Calculated properties

compound	space group	method	remark	net moment [μB/formula unit]
Mo2BC	Cmcm	r2SCAN meta-GGA	-	0.00
trigonal Li5ReO6	P3_112	r2SCAN meta-GGA	-	0.00
monoclinic Cu6V2O7	P2_1/c	r2SCAN meta-GGA	another spin order may be lower	2.00
Sr2Co2CuO5	Amm2	HSE06 hybrid DFT	doubtful: the cells may be in different spin or electronic states, so their differences needn't come from the stated change; another spin order may be lower	5.81
LiBaIn3N4	Cm	r2SCANh	-	0.00
orthorhombic TaFe2As3	Pnma	r2SCAN+rVV10	-	4.95
UNBr	R-3m	r2SCAN+rVV10	-	2.00
rhombohedral HgCoO2	R3m	TPSS	not the ground state	1.01
orthorhombic Rb2LiBi	Cmcm	r2SCAN+rVV10	-	0.00
DyCdGa	P-62m	r2SCAN meta-GGA	4f moments left out	0.00
trigonal Na2BaHfSi2O8	P-3	HSE06 hybrid DFT	-	0.00
monoclinic La2IrAu	P2_1/m	r2SCAN meta-GGA	-	0.00
tetragonal MnFeNi6	P4/mmm	TPSS	-	9.89
cubic LiCe3Se4	Pm-3m	r2SCAN+rVV10	the magnetic order is undecided	3.50
tetragonal BaAg2CuF8	I-4	DFT (PBEsol)	-	0.83
monoclinic Cs3AcU2Te6	C2/m	r2SCAN+rVV10	-	6.0
trigonal Co2Ni2SiGe	P3m1	DFT (PBEsol)	-	0.17
CrVO3	R3c	DFT-LDA	not the ground state	4.98
PbSc2O2	I4/mmm	r2SCAN meta-GGA	-	0.00
rhombohedral Pb2HfGeO6	R3m	r2SCAN meta-GGA	-	0.00
V4SiSe8	F-43m	DFT (PBEsol)	other calculations of this phase find no net moment	3.98
monoclinic MnAu4	C2/m	optB88-vdW	not the ground state	0.00
rhombohedral Sc5OsZn4	R-3m	r2SCAN meta-GGA	-	0.00
orthorhombic CdPbSb2As4P8	Pnma	r2SCAN meta-GGA	-	0.00